{"compound": "NbSnS2", "space_group": "P6_3/mmc", "method": "r2SCAN meta-GGA", "plasma energy (a) [eV]": 5.0, "plasma energy (c) [eV]": 2.1}
{"compound": "ordered Zr0.75Ti0.25N", "space_group": "R-3m", "method": "r2SCAN meta-GGA", "plasma energy [eV]": 7.0, "root mean square Fermi speed [×10⁶ m/s]": 0.79, "states of both spins at Fermi level [per eV per atom]": 0.35, "electron phonon coupling lambda": 0.83, "transport electron phonon coupling": 1.04, "phonon energy below which half of the transport coupling lies [meV]": 25}